DFT results

HfMoN2 (P4/nmm) | MACE-MPA-0 (machine-learned potential) | conventional cell volume 89.91 Å³ | number of atoms in the cell 8
MgZn4CdO6 (P3m1) | MACE-MPA-0 (machine-learned potential) | conventional cell volume (12 atoms) 156.7 Å³